DFT results

Q: What does PBEsol give for ordered Ga0.5Al0.5Sb (Pmc21, orthorhombic)?
A: The hole conductivity effective mass (directional harmonic mean) is 0.119 m₀, the G_VRH is 29.64 GPa, the isotropic Young's modulus in the Voigt–Reuss–Hill (VRH) scheme is 74.92 GPa, the Poisson's ratio (Voigt–Reuss–Hill average) is 0.264 and the theoretical Vickers hardness (H_v, empirical model) is 4.475 GPa.
In experiments on Ga0.5Al0.5Sb (alloy, F-43m), the Knoop hardness is 335 kgf/mm² (polycrystal).